Computed values

compound; symmetry; system; theory; remark; result
Al3InSr2; Cm; -; DFT-r2SCAN; -; formation energy from the elements -0.37 eV per atom
C15 Laves phase Rh2Ba(100) surface; -; outermost layer half a plane of Ba, subsurface 2 Rh; DFT-r2SCAN; -; mean of the two principal surface stresses (tension positive) 0.8 N/m
RhNiY2O6; P21/c; -; DFT-HSE06; -; "maximum absolute local magnetic moment on Ni (atomic-sphere integration) 1.66 Bohr magnetons; maximum absolute local magnetic moment on Rh (atomic-sphere integration) 0.52 Bohr magnetons"
WAg2S4; I-42m; -; r2SCAN+rVV10; -; "electron effective mass for density of states calculations 2.9 m₀; conduction band effective density of states Nc at 300 K 1.2e+20 cm⁻³; splitting between the lowest and second-lowest conduction bands 0.00 eV; effective mass of a hole (m*h) 1.2 m₀; hole density-of-states effective mass 3.3 m₀; Nv at 300 K 1.5e+20 cm⁻³"
MnSn3Br8; R-3m; -; r2SCAN+U+rVV10; -; "mean-field critical temperature 1.8 K; paramagnetic Curie temperature θp -5.3 K; width of the magnon spectrum 0.37 meV"
Ga2SrAs2; P2/m; As-site Ge, site 2m at 0.45 0 0.25; DFT-HSE06; -; "(0/−) thermodynamic transition level above the valence band edge 0.01 eV; (0/−) thermodynamic transition level below the conduction band edge 0.81 eV"
LaFeCuC; P4/nmm; -; r2SCAN+SOC; -; Fe orbital moment for magnetization along [110] 0.032 Bohr magnetons
RbCsGe2F6; Pm; -; PET-MAD-S 1.6 (machine-learned potential); -; frequency of the lowest Γ-point optical mode (negative values denote imaginary frequencies) 24.17 1/cm
V9Mn12InGa2; I4/mmm; double counting: fixed, bands: pbesol, kelvin: 600; PBEsol+DMFT at 600 K with a fixed double counting, paramagnetic; -; "DMFT bandgap Eg in the PM phase 0.0 eV; DFT+DMFT mass enhancement factor 2.19; γ per formula unit (DMFT) 224.2 mJ/(mol K²); largest screened local moment along one axis from paramagnetic DMFT 1.04 Bohr magnetons; maximum root-mean-square z component of the instantaneous local moment in DMFT 2.31 Bohr magnetons"
PuY3Cs3Se8; R-3m; -; r2SCAN+rVV10; -; "EFG Vzz (Cs) -12.8 ×10²¹ V/m²; EFG asymmetry (Cs) 0.45; modulus of the cesium nuclear quadrupole coupling e²Qq/h 1.06 MHz; maximum cesium nuclear quadrupole resonance (NQR) frequency 0.223 MHz; EFG Vzz (Y) 1.90 ×10²¹ V/m²; EFG asymmetry (Y) 0.19"
RuSiP3O11; R-3c; -; DFT-r2SCAN; -; heat capacity per unit mass at constant volume and 298 K 0.608 J/g·K
Al2RhY; Cmcm; -; DFT-r2SCAN; -; g(EF) 0.61 per eV per atom
glassy Cu0.43Al0.28Ta0.2Zr0.09; -; -; DFT-r2SCAN; a learned potential made the glass; "mass density 8.749 g/cm³; mean coordination number ⟨r⟩ 12.117; average nearest-neighbor bond length 2.763 angstrom; energy of formation -0.107 eV per atom"
Ga2La; P6/mmm; -; DFT-r2SCAN; -; "vib. free energy (50 K) 23 meV/atom; vib. free energy (100 K) 17 meV/atom; vib. free energy (200 K) -8 meV/atom; vib. free energy (298 K) -44 meV/atom; vib. free energy (600 K) -199 meV/atom; vib. free energy (1000 K) -465 meV/atom"
V3FeZn2O8; R-3m; -; r2SCAN+U; -; bulk modulus B0 187 GPa
Nb3Sr2KO9; P-3m1; -; DFT-r2SCAN; -; "absorptive part of the interband relative permittivity at 0.5 eV 2.0; absorptive part of the interband relative permittivity at 0.75 eV 0.49; absorptive part of the interband relative permittivity at 1 eV 0.18; absorptive part of the interband relative permittivity at 1.25 eV 0.08; absorptive part of the interband relative permittivity at 1.5 eV 0.04; absorptive part of the interband relative permittivity at 2 eV 0.02"